Computed values

- orthorhombic V3Ru (Immm, no. 71): r²SCAN C44 136 GPa, C55 74.1 GPa, C66 84.0 GPa
- La3ONS2 (C2/m): r²SCAN C44 47.5 GPa, C55 25.2 GPa, C66 41.9 GPa, C15 11.8 GPa, C25 12.3 GPa, C35 23.0 GPa
- monoclinic CuNiV4O12 (C2, no. 5): r2SCAN+U and HSE06 C44 29.9 GPa, C55 34.9 GPa, C66 47.9 GPa, C15 -6.9 GPa, C25 -9.9 GPa, C35 -6.4 GPa
- monoclinic Hf2IrGa3 (Cm, no. 8): r²SCAN C46 2.0 GPa